Simulation summary

MACE-MPA-0 (machine-learned potential) gives Rb2Li2SrP2 (R-3m) (remark: without LO-TO splitting) a highest zone-center phonon frequency of 315 cm⁻¹. PET-MAD-S 1.6+D3(BJ) (machine-learned potential) gives monoclinic ordered Bi2S0.5Te2Se0.5 (#8) a formation energy of -0.34 eV per atom. DFT-r2SCAN predicts that tetragonal ScPaGe2O8 (#119) has an energy above hull of 41 meV/atom, a cohesive energy of 6.23 eV/atom, a density of 6.10 g/cm³ and a formation energy with spin-orbit coupling of -2.827 eV/atom. DFT-r2SCAN gives tetragonal Fe-Ni-Rh compound FeNiRh (#107) an interband ε2 (3 eV) of 18 and an interband ε2 (5 eV) of 6.2. r²SCAN with HSE06 band edges gives a Zn vacancy (V(Zn)) in trigonal ordered Mg0.2Zn0.8S (#156) (1b site (1/3, 2/3, 0.7)) a zero phonon line (electron capture at charge -1) of 2.02 eV, a relaxation energy (electron capture at charge -1) of 0.41 eV, a mean phonon energy (electron capture at charge -1) of 29 meV, a lower bound on the Huang Rhys factor (electron capture at charge -1) of 14.0, a classical barrier to nonradiative capture (electron capture at charge -1) of 1.60 eV and an emission peak if radiative (electron capture at charge -1) of 1.62 eV. r²SCAN+rVV10 predicts that Sr3CaLa2Te6 (C2/m) has a nearest neighbours (Ca–Te) of 3.20 Å, a nearest neighbours (La–Te) of 3.24 Å and a nearest neighbours (Sr–Te) of 3.27 Å. DFT-r2SCAN gives monoclinic La-Ru-Ga compound La6Ru2Ga (#12) a permittivity at 633 nm (ε1) of 0.70 and a permittivity at 633 nm (ε2) of 25. DFT-r2SCAN predicts that orthorhombic Ba(NO3)Cl(101) surface (#62) (top layer Cl, then Ba, from the bulk band edges) has a surface ionization energy of 7.54 eV. r²SCAN+rVV10 predicts that the 121Sb Mössbauer spectrum of SbP2 (C2/m) has an isomer shift against InSb (Sb) of -2.78 mm/s, a quadrupole coupling (Sb) of 6.47 mm/s, a field gradient Vzz (Sb) of -14.8 ×10²¹ V/m² and a field gradient's asymmetry (Sb) of 0.34. DFT-r2SCAN gives orthorhombic La-Ni-Pt compound LaNi4Pt (#65) a net spin moment (with spin-orbit coupling) of 1.78 μB per formula unit. r²SCAN with HSE06 band edges predicts that Li on the Mg site (Li(Mg)) in cubic lithium magnesium silicide (Li2MgSi) (#215) (3c site (0, 0.5, 0.5), most favorable growth conditions for this defect) has a formation energy with Fermi level in mid gap of -0.08 eV. r²SCAN+rVV10 gives Pd (110)/Ga2AsP (100) [zincblende (110)] a shortest distance across of 2.45 Å and an interface dipole of 0.08 eV. DFT-PBEsol gives Cu2ZnSnSe2Te2 (P1) a volume of 25.3 Å³ per atom. r²SCAN+rVV10 gives Au (100)/Sc2S3 (001) (remark: this method failed a lab check: work of separation) a work of separation of 0.99 J/m². DFT-HSE06 predicts that monoclinic Sr2GeTe4 (#11) has a calculated band gap of 0.84 eV. DFT-r2SCAN predicts that Mn5Fe5Si6 (Amm2) has a shear modulus of 81 GPa. DFT-r2SCAN gives monoclinic silver antimonate (#12) (temp. 600 K) a cubic forces at classical thermal displacements percent of harmonic of 21, a four phonon percent of heat carrying phonons scattering of 25 and a tunnelling percent of conductivity of 25. HSE06+SOC gives conduction-band electrons in tetragonal ordered Cd0.5Zn0.5SiP2 (#82) a highest power factor over relaxation time (with a coefficient of at least 100 microvolt per K, 300 K) of 9.9 ×10¹⁰ W/(m K² s). DFT-r2SCAN predicts that orthorhombic mercury phosphide (HgP2) (#33) has a strongest infrared line of 148 cm-1, a strongest infrared line's intensity of 82.2 km/mol, a total infrared intensity of 339 km/mol and a highest polar longitudinal frequency of 464 cm-1. DFT-r2SCAN gives orthorhombic La-Pt-Ga compound LaPt3Ga5 (#62) a field gradient Vzz (La) of -9.39 ×10²¹ V/m², a field gradient's asymmetry (La) of 0.15, a quadrupole coupling size (La) of 46.8 MHz and a highest NQR line (La) of 10.0 MHz. DFT-PBEsol gives tetragonal Y-Zr-Zn-Cd compound YZrZnCd (#139) a formation energy of -0.23 eV per atom. DFT-r2SCAN gives triclinic Y-Co-Zn compound Y3CoZn (#2) a resistivity times mean free path along worst axis of 68.6 ×10⁻¹⁶ Ω m². DFT-r2SCAN predicts that monoclinic strontium indium silicide (Sr3In2Si4) (#12) has a shear modulus of 29.6 GPa, a Young's modulus of 74.0 GPa, a Poisson ratio of 0.25, a density of 4.34 g/cm³, a hydrostatic bulk modulus of 47.9 GPa and a universal anisotropy index of 1.0. r²SCAN+SOC gives β-diselenium dibromide a valence spin splitting of 0.00 meV, a valence spin splitting coefficient α of 0.00 eV Å, a conduction spin splitting of 0.00 meV and a conduction spin splitting coefficient α of 0.00 eV Å. DFT-r2SCAN gives monoclinic Pd-Pt-Bi compound Pd3Pt2Bi2 (#12) a reflectance (450 nm) of 54 %, a reflectance (550 nm) of 58 %, a reflectance (633 nm) of 62 % and a reflectance (650 nm) of 62 %. HSE06+BSE predicts that rhombohedral zinc fluoride (#166) has a binding energy of the lowest direct exciton of 1.533 eV and a refractive index at 589 nm with excitons of 1.577. Experiment gives ZnF2 (rutile, P42/mnm) a refractive index of 1.497 (single crystal). TASK predicts that monoclinic C6HBr2N3O6 (#5) (1.5 GPa) has a mean electron effective mass of 6.22 electron masses. r²SCAN+U predicts that orthorhombic potassium vanadyl phosphate (#19) has an electron mass (along a) of 24 m_e, an electron mass (along b) of 32 m_e and an electron mass (along c) of 42 m_e. HSE06+SOC gives positive charge carriers (holes) in perovskite YGaO3 a Seebeck coefficient at 900 K (doping 1e+20 per cm³) of 503 μV/K and a Seebeck coefficient at 900 K (doping 1e+21 per cm³) of 307 μV/K. r²SCAN shifted to the HSE06 gap gives monoclinic potassium silver uranium sulfide (K2Ag2US4) (#12) a refractive index at long wavelengths of 2.23, an electronic permittivity of 4.96, a refractive index at 589 nm of 2.34, a birefringence at long wavelengths of 0.178, a birefringence at 589 nm of 0.254 and an onset of direct absorption at 1 per μm of 2.71 eV. DFT-r2SCAN gives SrCoAs2 (P4/nmm) a nearest neighbours (Co–As) of 2.33 Å, a nearest neighbours (As–As) of 2.80 Å and a nearest neighbours (Sr–As) of 3.19 Å. DFT (LDA) gives hexagonal ordered CaHgSi0.5Ge0.5 (#187) a lowest optical phonon at the zone centre (negative if imaginary) of -90.69 cm⁻¹.